With HSE06+SOC, we obtain for conduction-band electrons in trigonal Cd5TeSe4 in P3m1 a thermoelectric power (TEP) at 300 K with doping of 1e+18 per cubic centimetre of -218 μV/K and a thermoelectric power (TEP) at 300 K with doping of 1e+19 per cubic centimetre of -68 μV/K.